Computed values

ScAlN2 (C2/m), on the lattice of GaAlN2
functional: PBEsol
hole mass (harmonic mean over directions): 0.421 m_e

Ca<sub>2</sub>Pt<sub>4</sub>Sn<sub>3</sub> (Cmce)
functional: HSE06
theoretical band gap: 0.00 eV